First-principles data

Formula & Symmetry & Case & Theory & Remark & Result \\
\hline
Sn2O3 & R-3 & (0001) surface & r²SCAN+rVV10 & - & surface ionization energy 5.62 eV \\
monoclinic Nb15MoO41 & C2 & - & DFT-r2SCAN & - & computed band gap 0.00 eV \\
trigonal Li3NdSb2 & P-3m1 & - & DFT-HSE06 & - & undoped Seebeck coefficient (300 K) -16 μV/K; undoped Seebeck coefficient (600 K) -15 μV/K; undoped Seebeck coefficient (900 K) -11 μV/K \\
trigonal KAl(SeO4)2 & P-3 & - & DFT-r2SCAN & - & gap slope with pressure 8.2 meV/GPa; computed gap slope with log volume -0.19 eV; computed least direct gap slope with log volume -1.37 eV; hydrostatic bulk modulus 22.6 GPa \\
RbNaPtP2 & Cmcm & - & DFT-r2SCAN & - & bulk over shear modulus 1.86; longitudinal sound speed 3.26 km/s; transverse sound speed 1.82 km/s; mean sound speed 2.03 km/s; Debye temperature 209 K; minimum lattice thermal conductivity 0.46 W/(m K) \\
AgTl4AlSe8 & P-42m & on the lattice of AgIn4AlSe8 & DFT-r2SCAN & - & lowest optical phonon at the zone centre (negative if imaginary) 22.39 cm⁻¹ \\
orthorhombic ordered Sn0.25Si0.75O2 & Cmmm & - & DFT (LDA) & - & computed smallest direct gap 3.732 eV \\
LaPdInGa2 & Imm2 & - & DFT-PBEsol & - & volume 21.1 Å³/atom \\
orthorhombic Si2(CN2)N2 & Aea2 & C-site Sn, chemical potentials set by the host's decomposition products & r²SCAN with HSE06 band edges & further charges may be stable & formation energy with Fermi level in mid gap 4.18 eV \\
orthorhombic ZnInSnSe4 & Imma & - & r²SCAN+rVV10 & - & width of hyperbolic range 0.09 eV; mean interband ε2 from 800 to 2500 nm 0.99 \\
TiSi(210)/BAs(110) & - & - & r²SCAN+rVV10 & - & shortest distance across 2.10 Å; interface dipole -0.35 eV \\
Ce3Pt8Au & R3m & - & DFT-r2SCAN & - & volume 18.9 Å³/atom \\
Fe2RuIr9 & P4/mmm & - & DFT-r2SCAN & - & net magnetic moment 0.00 μB/atom \\
RbPuSnSe3 & P21/m & - & r²SCAN+rVV10 & - & field gradient Vzz (Rb) -3.47 ×10²¹ V/m²; field gradient's asymmetry (Rb) 0.27; quadrupole coupling size (Rb) 11.2 MHz; highest NQR line (Rb) 5.66 MHz; field gradient Vzz (Sn) -11.4 ×10²¹ V/m²; field gradient's asymmetry (Sn) 0.15 \\
rhombohedral Tl6CoCl8 & R-3m & - & r²SCAN+U+rVV10 & - & volume 32.6 Å³/atom \\
Ag(111)/ε-GaSe(0001) & - & - & r²SCAN+rVV10 & - & shortest distance across 2.93 Å; interface dipole 0.544 eV \\
SrPdS2 & Cmcm & - & DFT-r2SCAN & - & energy above hull 91 meV/atom; cohesive energy 4.33 eV/atom; density 4.56 g/cm³ \\
rhombohedral TiTa(PO4)3 & R3c & - & DFT-HSE06 & - & computed least direct gap 4.76 eV; computed band gap with spin-orbit coupling 4.74 eV; computed least direct gap with spin-orbit coupling 4.74 eV \\
rhombohedral LiUO3 & R3c & - & r²SCAN+U & - & elastic constant (C11) 175 GPa; elastic constant (C12) 55.9 GPa; elastic constant (C13) 57.8 GPa; elastic constant (C33) 141 GPa; elastic constant (C44) 73.5 GPa; elastic constant (C14) -19.7 GPa \\
LiMn2Pd3 & P2/m & - & DFT-r2SCAN & - & net magnetic moment 0.00 μB/atom \\
monoclinic C6H14Cl2MnN2O4 & P21 & - & r²SCAN+rVV10 & - & Curie Weiss temperature -1.4 K \\
orthorhombic CrPd4Ag & Pmmm & - & DFT-r2SCAN & - & nearest neighbours (Pd–Pd) 2.68 Å; nearest neighbours (Cr–Pd) 2.72 Å; nearest neighbours (Ag–Ag) 2.80 Å \\
orthorhombic OsOF3 & Cmcm & nanosheet, 1-layer & rVV10 & - & cleavage energy 0.52 J/m2 \\
hexagonal YF3 & P63/m & interstitial Li & r²SCAN with HSE06 band edges & further charges may be stable & emission width at 300 K (hole capture at charge 0) 0.77 eV \\
LaNi4B & P6/mmm & - & DFT-r2SCAN & - & highest phonon frequency 581 cm-1; mean phonon frequency 225 cm-1; Debye temperature of the mean phonon frequency 432 K; widest phonon gap 191 cm-1; zero point energy 41.9 meV/atom; isochoric specific heat at 298 K 0.345 J/(g K) \\
Ru2VO6 & P42/mnm & - & r²SCAN+U & - & volume 10.3 Å³/atom \\
monoclinic Lu2Ti2O7 & C2/m & uniaxial strain ∥ [001]: +1.5% & HSE06+BSE & doubtful & binding energy of the lowest direct exciton 1.093 eV; energy of the lowest bright exciton 4.552 eV; refractive index at 589 nm with excitons 2.080 \\
hexagonal Ce2CoSi3 & P6/mmm & - & DFT-r2SCAN & - & energy above hull 0.0 meV/atom; cohesive energy 5.18 eV/atom; density 5.99 g/cm³ \\
YHfSn & P4/nmm & - & DFT-r2SCAN & - & sizes of spin moments (with spin-orbit coupling, Hf) 0.23 μB; net spin moment (with spin-orbit coupling) 0.29 μB per formula unit \\
orthorhombic Ba3Sr4O7 & Immm & conduction electrons & HSE06 + SOC & - & Seebeck coefficient at 600 K (doping 1e+18 per cm³) -597 μV/K; Seebeck coefficient at 600 K (doping 1e+19 per cm³) -399 μV/K; Seebeck coefficient at 600 K (doping 1e+20 per cm³) -207 μV/K; Seebeck coefficient at 600 K (doping 1e+21 per cm³) -67 μV/K \\
ZnZr6N4 & Cmcm & - & revTPSS & - & density 7.12 g/cm³; states at Fermi level 0.37 per eV per atom \\
CsYTeSe & R3m & - & r²SCAN+rVV10 & - & hole mass (in the ab plane) 0.51 m_e \\